formula  symmetry  theory  reflectance (450 nm) [%]  reflectance (550 nm) [%]  reflectance (633 nm) [%]  reflectance (650 nm) [%]
Zr4AlC2  Cmcm  DFT (r2SCAN)  43  44  42  42
MgAg2Bi  P4/mmm  DFT (r2SCAN)  70  69  69  68
Ca2Ni3GaAs4  P-4m2  DFT (r2SCAN)  41  35  44  46
Ag3Zn2  Fdd2  DFT (r2SCAN)  72  75  72  72
ScNiSb  P63/mmc  DFT (r2SCAN)  41  45  46  46
Fe7Ir  I4/mmm  DFT (r2SCAN)  49  55  58  58
RhPt2Ga8  C2/m  DFT (r2SCAN)  53  56  57  58
BaSrCa2In2  P-3m1  DFT (r2SCAN)  37  56  59  58